First-principles data

r²SCAN gives Sr$_2$Pt$_4$GaSn$_3$ in P$\bar{4}$m2, No. 115 a real dielectric function ε$_1$(633 nm) of -8.6 and an ε$_2$ at 633 nm of 14.
r2SCAN+rVV10 predicts that RhS$_4$ in P2$_1$/c, No. 14 has a real dielectric function ε$_1$(633 nm) of 4.3 and an ε$_2$ at 633 nm of 12.
r²SCAN predicts that Sr$_2$ZnGe$_3$ in Fmmm, No. 69 has a real dielectric function ε$_1$(633 nm) of 6.0 and an ε$_2$ at 633 nm of 9.6.
r²SCAN predicts that Y3Zn2Al in P-3m1 has a real dielectric function ε$_1$(633 nm) of 3.8 and an ε$_2$ at 633 nm of 22.